DFT results

Compound  Space group  Functional  Remark  Total magnetic moment per formula unit [μB]
Cd4MnSeTe4  R3m, No. 160  HSE06  not the ground state  5.0
LiYb2In3  P-6m2, No. 187  r2SCAN  -  0.00
Ir4Fe  R-3m, No. 166  PBEsol  doubtful: two programs disagree under PBEsol; another spin order may be lower  2.40
GdPaSn2V8O28  P-1, No. 2  r2SCAN  the magnetic order is undecided  7.00
MgNi3O6  Cmmm  r2SCAN  -  0.00
SrCr7O12  Im-3, No. 204  HSEsol  another spin order may be lower  20.0
GdCoC2  Cc, No. 9  BEEF-vdW  another spin order may be lower  7.01
MnFePt3Ni3  Pmm2, No. 25  LAK  another spin order may be lower  10.73
LiPdSb  F-43m, No. 216  r2SCAN+rVV10  -  0.00
Os4Pt4In2P  P4/mmm  r2SCAN  -  0.00
calcium chloride (CaCl2)  Fm-3m, No. 225  HSE06  -  0.00
MnTlSb  P4/nmm, No. 129  r2SCAN  -  0.00
V5W4Fe  P4/mmm, No. 123  r2SCAN  -  0.36
Sc2TaMn2  Cmmm, No. 65  r2SCAN+rVV10  another spin order may be lower  1.56
Mn2VSn  Fm-3m  r2SCAN  -  4.99
MgMn2Rh2P4  Cmcm, No. 63  r2SCAN+rVV10  the magnetic order is undecided  4.32